{"formula": "HoNiSb", "sg": "F-43m", "xc": "optB88-vdW", "ΔEf [eV atom⁻¹]": -0.93}
{"formula": "P63mc ZnS(10-10) [4H polytype] on Pmn21 Cu2CdGeS4(010)", "xc": "r2SCAN+rVV10 with HSE06 band edges", "VBO (ZnS − Cu2CdGeS4) [eV]": -0.703, "CBO (ZnS − Cu2CdGeS4) [eV]": 1.04}
{"formula": "Ti5Ge", "sg": "Cmmm", "case": "in the Ti5Sn lattice", "xc": "r2SCAN", "theoretical energy gap [eV]": 0.00}
{"formula": "CoPd2Pt2(101) surface", "sg": "I4/mmm", "case": "Co termination above Pd and, on the other side, Pd termination above Pt", "xc": "r2SCAN", "surface energy averaged over both terminations [J/m²]": 1.95, "average isotropic surface stress (positive = tensile) [N/m]": 1.7}
{"formula": "Sm2O2(CN2)", "sg": "P-3m1", "case": "Tb at the Sm position", "xc": "r2SCAN with HSE06 band edges", "remark": "4f levels left out", "acceptor ionization energy (-/0) [eV]": 4.82, "trap depth Ec − Et (-/0) [eV]": 0.22, "trap level Et − Ev (2-/-) [eV]": 5.04, "trap depth Ec − Et (2-/-) [eV]": 0.01}
{"formula": "La3AsO6", "sg": "Cmc21", "xc": "r2SCAN", "energy above the convex hull [meV/atom]": 43, "cohesive energy [eV atom⁻¹]": 6.30, "density [g cm⁻³]": 5.75}
{"formula": "LiRuTeO6", "sg": "P42nm", "xc": "r2SCAN", "absolute value of the spin moment μS at the Ru site (SOC included) [μB]": 1.48, "absolute value of the spin moment μS at the O site (SOC included) [μB]": 0.11}
{"formula": "rocksalt neodymium nitride(210) surface", "case": "NdN termination above NdN", "xc": "r2SCAN", "vertical relaxation of surface neodymium (negative towards the centre of the slab) [Å]": -0.12, "vertical relaxation of surface nitrogen (negative towards the centre of the slab) [Å]": -0.25}
{"formula": "BaCe(AsO4)2", "sg": "P-3", "xc": "r2SCAN", "theoretical energy gap [eV]": 1.81}
{"formula": "AlBN2", "sg": "P-4m2", "case": "+3% equibiaxial strain in (110)", "xc": "LDA", "hole effective mass (harmonic mean over directions) [m_0]": 0.797, "E_strained − E_unstrained [meV/atom]": 20.41, "average in-plane normal stress (+ tensile, − compressive) [GPa]": 13.61}
{"formula": "Rh6CuIn5(100) surface", "sg": "Cmmm", "xc": "r2SCAN", "work function φ [eV]": 4.60}
{"formula": "CuMg2O3(103) surface", "sg": "Immm", "xc": "r2SCAN+U+rVV10", "surface ionization energy [eV]": 5.18}
{"formula": "Li2NpBr6", "sg": "P-31m", "xc": "r2SCAN+rVV10", "first-neighbor distance r(Li–Br) [Å]": 2.74, "first-neighbor distance r(Np–Br) [Å]": 2.77}
{"formula": "FeCo2Ir", "sg": "P4/mmm", "xc": "r2SCAN", "ΔEf [eV atom⁻¹]": -0.03}
{"formula": "SrLaSbTe", "sg": "R3m", "case": "C at the Sb position", "xc": "r2SCAN+rVV10 with HSE06 band edges", "remark": "further charges may be stable", "acceptor ionization energy (-/0) [eV]": 0.15, "trap depth Ec − Et (-/0) [eV]": 0.76}
{"formula": "Na3Tl3VBr8", "sg": "R-3m", "xc": "r2SCAN+U+rVV10", "μ_V [μB]": 2.62}